1. hexagonal YCu5(10-10) with a tetragonal Sn(110) overlayer, fit 2: r2SCAN+rVV10 work of separation (WoS) 2.18 J/m², minimum distance across the interface d_min 2.44 Å, interfacial contact potential 1.15 eV
2. perovskite YScO3(110) with a rhombohedral NaBiO3(0001) overlayer: r2SCAN+rVV10 work of separation (WoS) 1.03 J/m², minimum distance across the interface d_min 2.18 Å, interface dipole potential step ΔV -1.05 eV
3. cubic ZrRu(100) with a tetragonal Ti4O5(001) overlayer: r2SCAN+rVV10 work of separation (WoS) 3.18 J/m², minimum distance across the interface d_min 2.12 Å, interfacial contact potential -2.00 eV
4. pyrite-type CuS2(100) with a fcc Cu(100) overlayer: r2SCAN+rVV10 work of separation (WoS) 1.76 J/m², minimum distance across the interface d_min 2.22 Å, interfacial contact potential -0.678 eV
5. rutile RuO2(100) with a hcp Tl(0001) overlayer: r2SCAN+rVV10 work of separation (WoS) 1.14 J/m², minimum distance across the interface d_min 2.45 Å, interfacial contact potential -2.24 eV
6. perovskite LaLuO3(100) with an orthorhombic PdSe2(001) overlayer: r2SCAN+rVV10 work of separation (WoS) 0.508 J/m², minimum distance across the interface d_min 2.34 Å, interface dipole potential step ΔV 0.490 eV
7. sulvanite-type Cu3TaTe4(100) with a cubic MgAg(100) overlayer: r2SCAN+rVV10 (remark: this method failed a lab check: work of separation) work of separation (WoS) 1.04 J/m²
8. monoclinic YNbO4(010) with a tetragonal CaMoO4(001) overlayer: r2SCAN+rVV10 work of separation (WoS) 1.43 J/m², minimum distance across the interface d_min 2.41 Å, interface dipole potential step ΔV -0.214 eV
9. cubic BeS(100) with a C15 YPt2(100) overlayer: r2SCAN+rVV10 (remark: this method failed a lab check: work of separation) work of separation (WoS) 2.08 J/m²
10. Au(001)/NiGe(210) (MnP structure) interface: r2SCAN+rVV10 interfacial cleavage energy 2.29 J/m², work of adhesion (limited to the metal's work of cohesion) 2.29 J/m², equilibrium contact angle 50 degrees, interfacial distance 1.45 Å
11. I41/amd Sn(100) on Pnma HfSi(001): r2SCAN+rVV10 work of separation (WoS) 1.72 J/m², minimum distance across the interface d_min 2.73 Å, interfacial contact potential 0.305 eV
12. cubic CeO2(111) with a rhombohedral YOF(0001) overlayer: r2SCAN+rVV10 work of separation (WoS) 1.53 J/m², minimum distance across the interface d_min 2.38 Å, interface dipole potential step ΔV 0.488 eV
13. cubic Ar(111) with a cubic PbSe(100) overlayer: r2SCAN+rVV10 work of separation (WoS) 0.16 J/m², minimum distance across the interface d_min 3.95 Å, interface dipole potential step ΔV 0.15 eV
14. tetragonal Ta2Se(001) with a hcp Os(0001) overlayer: r2SCAN+rVV10 work of separation (WoS) 1.60 J/m², minimum distance across the interface d_min 2.47 Å, interfacial contact potential 1.65 eV
15. Pm-3m BaMoO3(111) on Cmcm Ta3N5(110): r2SCAN+rVV10 (remark: this method failed a lab check: work of separation) work of separation (WoS) 2.67 J/m²
16. tetragonal Ga2AsP(112) [zincblende (110)] with a cubic ZnS(110) overlayer, fit 2: r2SCAN+rVV10 interfacial separation energy per unit area 1.52 J/m², closest atomic contact across the interface 2.34 Å, interfacial dipole shift -0.03 eV
17. cubic V3Sn(110) with a cubic Pd3Sn(110) overlayer: r2SCAN+rVV10 work of separation (WoS) 4.86 J/m², minimum distance across the interface d_min 2.46 Å, interfacial contact potential 0.495 eV
18. tetragonal BaS3(001) with an orthorhombic InBr(010) overlayer: r2SCAN+rVV10 work of separation (WoS) 0.26 J/m², minimum distance across the interface d_min 3.10 Å, interface dipole potential step ΔV -0.12 eV
19. Cu3Au(111)/ZnF2(110) (rutile structure) interface: r2SCAN+rVV10 (remark: this method failed a lab check: a work of adhesion's change between two substrates) interfacial cleavage energy 0.67 J/m², work of adhesion (limited to the metal's work of cohesion) 0.67 J/m², equilibrium contact angle 126 degrees
20. cubic ZnS(111)A with a cubic RuAl(111) overlayer, fit 3: r2SCAN+rVV10 (remark: this method failed a lab check: work of separation) work of separation (WoS) 2.11 J/m²
21. fcc Ag(110) with an orthorhombic FeAl6(001) overlayer: r2SCAN+rVV10 work of separation (WoS) 2.40 J/m², minimum distance across the interface d_min 2.51 Å, interfacial contact potential -0.206 eV
22. P-1 Fe3Al2Si3(001) on R-3m Bi2Te3(0001): r2SCAN+rVV10 work of separation (WoS) 1.23 J/m², minimum distance across the interface d_min 2.48 Å
23. cubic TbNiSb(110) with a tetragonal MgF2(100) overlayer, fit 2: r2SCAN+rVV10 work of separation (WoS) 0.655 J/m², minimum distance across the interface d_min 2.39 Å, interface dipole potential step ΔV 0.0475 eV
24. tetragonal Pr2O2Te(101) with a hexagonal Pm(0001) overlayer: r2SCAN+rVV10 (remark: this method failed a lab check: work of separation) work of separation (WoS) 1.52 J/m²